Simulation summary

r2SCAN meta-GGA run on Nb (P42/mnm) finished: shear modulus G = 33 GPa, tensile modulus = 92 GPa [lab value: Nb (bcc, Im-3m): shear modulus 37.5 GPa (polycrystal, 298 K), Young's modulus 100 GPa (293 K)]
r2SCAN+U run on CaBiMn2O6 (Pmn21, No. 31) finished: shear modulus G = 64.2 GPa, tensile modulus = 172 GPa, transverse contraction ratio = 0.34, mass density = 6.76 g/cc, bulk modulus = 174 GPa
GGA-PBEsol run on ScFe2GeC (Cmcm, No. 63) finished: shear modulus G = 61 GPa, tensile modulus = 165 GPa
r2SCAN meta-GGA run on Mg2Sc3CrS8 (R-3m, No. 166) finished: shear modulus G = 29.7 GPa, tensile modulus = 78.9 GPa, transverse contraction ratio = 0.33, mass density = 2.79 g/cc, bulk modulus = 77.4 GPa, universal anisotropy = 0.75
r2SCAN meta-GGA run on DyCuPb (P63/mmc, No. 194) finished: shear modulus G = 43.3 GPa, tensile modulus = 109 GPa, transverse contraction ratio = 0.26, mass density = 10.7 g/cc, bulk modulus = 72.7 GPa, universal anisotropy = 0.37
r2SCAN meta-GGA run on Tm3AsS2 (Immm, No. 71) finished: shear modulus G = 61 GPa, tensile modulus = 152 GPa
r2SCAN meta-GGA run on Sm4Ge3S12 (R3c) finished: shear modulus G = 13.4 GPa, tensile modulus = 37.2 GPa, transverse contraction ratio = 0.39, mass density = 4.70 g/cc, bulk modulus = 57.1 GPa, universal anisotropy = 4.9 [lab value: density 4.73 g/cm³ (rhombohedral R3c, X-ray density)]
r2SCAN meta-GGA run on Ta2NbGa (P4/mmm, No. 123) finished: shear modulus G = 82.5 GPa, tensile modulus = 216 GPa, transverse contraction ratio = 0.31, mass density = 12.7 g/cc, bulk modulus = 187 GPa, universal anisotropy = 0.17
r2SCAN+U+rVV10 run on CoO2 (C2/m) finished: shear modulus G = 43.7 GPa, tensile modulus = 111 GPa, transverse contraction ratio = 0.27, mass density = 5.07 g/cc, bulk modulus = 47.9 GPa, universal anisotropy = 11
r2SCAN meta-GGA run on MgRuAl4 (Pmma, No. 51) finished: shear modulus G = 65.7 GPa, tensile modulus = 162 GPa, transverse contraction ratio = 0.23, mass density = 3.96 g/cc, bulk modulus = 96.8 GPa, universal anisotropy = 0.42
r2SCAN meta-GGA run on Sc3Pd4Zn2 (C2/m, No. 12) finished: shear modulus G = 36.2 GPa, tensile modulus = 98.1 GPa, transverse contraction ratio = 0.36, mass density = 7.58 g/cc, bulk modulus = 114 GPa, universal anisotropy = 1.1
r2SCAN meta-GGA run on La2ZrPt3Ge4 (P-4m2, No. 115) finished: shear modulus G = 40.3 GPa, tensile modulus = 109 GPa, transverse contraction ratio = 0.35, mass density = 10.1 g/cc, bulk modulus = 124 GPa, universal anisotropy = 0.01
r2SCAN meta-GGA run on Ti4NiRu3 (Pmmm, No. 47) finished: shear modulus G = 97.3 GPa, tensile modulus = 253 GPa, transverse contraction ratio = 0.30, mass density = 8.08 g/cc, bulk modulus = 210 GPa, universal anisotropy = 0.06
r2SCAN meta-GGA run on Ag3Nb4S8 (P63mc, No. 186) finished: shear modulus G = 36 GPa, tensile modulus = 95 GPa
r2SCAN+U run on Ni8AlGe7Te8O48 (P312, No. 149) finished: shear modulus G = 82 GPa, tensile modulus = 211 GPa
r2SCAN meta-GGA run on Y2Ni4ZnGa3 (P-4m2, No. 115) finished: shear modulus G = 26.5 GPa, tensile modulus = 73.8 GPa, transverse contraction ratio = 0.40, mass density = 7.16 g/cc, bulk modulus = 116 GPa, universal anisotropy = 4.6
r2SCAN+rVV10 run on W3MoSe4S4 (P3m1, No. 156) finished: shear modulus G = 40.1 GPa, tensile modulus = 97.1 GPa, transverse contraction ratio = 0.21, mass density = 7.81 g/cc, bulk modulus = 40.4 GPa, universal anisotropy = 5.1
r2SCAN meta-GGA run on Sr2CdWO6 (P21/c, No. 14) finished: shear modulus G = 55 GPa, tensile modulus = 146 GPa
r2SCAN meta-GGA run on huttonite (thorium orthosilicate) finished: shear modulus G = 72 GPa, tensile modulus = 187 GPa
r2SCAN meta-GGA run on CsClF6 (R-3m, No. 166) finished: shear modulus G = 5.6 GPa, tensile modulus = 14.8 GPa, transverse contraction ratio = 0.31, mass density = 3.27 g/cc, bulk modulus = 13.2 GPa, universal anisotropy = 2.2
r2SCAN meta-GGA run on CaAu2ZnGa (I-4m2, No. 119) finished: shear modulus G = 11.1 GPa, tensile modulus = 31.7 GPa, transverse contraction ratio = 0.43, mass density = 9.36 g/cc, bulk modulus = 75.6 GPa, universal anisotropy = 8.7
r2SCAN meta-GGA run on NbCo2B2 (Cmc21, No. 36) finished: shear modulus G = 147 GPa, tensile modulus = 374 GPa, transverse contraction ratio = 0.27, mass density = 8.01 g/cc, bulk modulus = 273 GPa, universal anisotropy = 0.52
r2SCAN+rVV10 run on MgHg4Te5 (P3m1) finished: shear modulus G = 12.6 GPa, tensile modulus = 34.3 GPa, transverse contraction ratio = 0.36, mass density = 7.05 g/cc, bulk modulus = 41.7 GPa, universal anisotropy = 0.36
r2SCAN+rVV10 run on Ba2CaBi2 (Cmc21, No. 36) finished: shear modulus G = 13.4 GPa, tensile modulus = 34.3 GPa, transverse contraction ratio = 0.28, mass density = 5.61 g/cc, bulk modulus = 24.4 GPa, universal anisotropy = 1.2